{"compound": "SrSn(010) [Cmcm] on Sb2TeSe2(0001) [R3m]", "method": "r2SCAN+rVV10", "closest atomic contact across the interface [Å]": 3.22}
{"compound": "hexagonal IrCo2 (11-20)", "space_group": "No. 187", "system": "slab thickness = 6.5 Å", "method": "HSE06", "remark": "not the ground state; doubtful: it includes the strain energy of another functional's geometry", "surface energy per unit area [J/m2]": 2.08}
{"compound": "Y2Rh3Ge", "space_group": "R-3m", "system": "(01-12) surface, ending in half a plane of RhGe over Y", "method": "r²SCAN", "perpendicular relaxation of the outermost germanium atoms away from the slab's central plane [Å]": -0.15, "perpendicular relaxation of the outermost rhodium atoms away from the slab's central plane [Å]": -0.20}
{"compound": "ZrSn3", "space_group": "Pm-3m", "method": "r2SCAN+rVV10", "ρ [g/cm^3]": 7.87, "energy relative to competing phases [meV/atom]": 310, "atomization energy per atom [eV atom⁻¹]": 4.15, "total DOS at the Fermi energy [per eV per atom]": 0.63}